r2SCAN predicts that GaIn₂ (I4/mcm) has a volume-normalised absorption cross-section of a small spherical particle in water over 400–700 nm of 3.9 μm²/μm³ and a volume-normalised absorption cross-section of a small spherical particle in water over 700–1350 nm of 1.1 μm²/μm³. r2SCAN gives Al₆AuBa (P4/mmm) a volume-normalised absorption cross-section of a small spherical particle in water over 400–700 nm of 10 μm²/μm³ and a volume-normalised absorption cross-section of a small spherical particle in water over 700–1350 nm of 5.8 μm²/μm³. r2SCAN+rVV10 gives CuNa₂Sb₂ (C2/m) a volume-normalised absorption cross-section of a small spherical particle in water over 400–700 nm of 13 μm²/μm³ and a volume-normalised absorption cross-section of a small spherical particle in water over 700–1350 nm of 9.5 μm²/μm³. r2SCAN gives NbSc₂ (C2/m) a volume-normalised absorption cross-section of a small spherical particle in water over 400–700 nm of 13 μm²/μm³ and a volume-normalised absorption cross-section of a small spherical particle in water over 700–1350 nm of 3.8 μm²/μm³. r2SCAN predicts that CoCuInTi (F-43m) has a volume-normalised absorption cross-section of a small spherical particle in water over 400–700 nm of 14 μm²/μm³ and a volume-normalised absorption cross-section of a small spherical particle in water over 700–1350 nm of 5.7 μm²/μm³. r2SCAN predicts that Cu₂Ga₂IrNiTi₂ (P-4m2) has a volume-normalised absorption cross-section of a small spherical particle in water over 400–700 nm of 11 μm²/μm³ and a volume-normalised absorption cross-section of a small spherical particle in water over 700–1350 nm of 4.5 μm²/μm³. r2SCAN gives AgBa₂Ga₃Pd₄ (P-4m2) a volume-normalised absorption cross-section of a small spherical particle in water over 400–700 nm of 28 μm²/μm³ and a volume-normalised absorption cross-section of a small spherical particle in water over 700–1350 nm of 6.0 μm²/μm³. r2SCAN gives Pt3Au2 (R-3m) a volume-normalised absorption cross-section of a small spherical particle in water over 400–700 nm of 17 μm²/μm³ and a volume-normalised absorption cross-section of a small spherical particle in water over 700–1350 nm of 3.1 μm²/μm³. r2SCAN gives BPd₃Sr (Pm-3m) a volume-normalised absorption cross-section of a small spherical particle in water over 400–700 nm of 24 μm²/μm³ and a volume-normalised absorption cross-section of a small spherical particle in water over 700–1350 nm of 8.3 μm²/μm³. r2SCAN+rVV10 gives CoPtTe₄ (C2/m) a volume-normalised absorption cross-section of a small spherical particle in water over 400–700 nm of 15 μm²/μm³ and a volume-normalised absorption cross-section of a small spherical particle in water over 700–1350 nm of 4.4 μm²/μm³. r2SCAN predicts that Al₂Si₄W₃ (C2) has a volume-normalised absorption cross-section of a small spherical particle in water over 400–700 nm of 6.3 μm²/μm³ and a volume-normalised absorption cross-section of a small spherical particle in water over 700–1350 nm of 3.0 μm²/μm³. r2SCAN gives Ca2Sc2Sn2O (I4/mmm) a volume-normalised absorption cross-section of a small spherical particle in water over 400–700 nm of 15 μm²/μm³ and a volume-normalised absorption cross-section of a small spherical particle in water over 700–1350 nm of 5.6 μm²/μm³.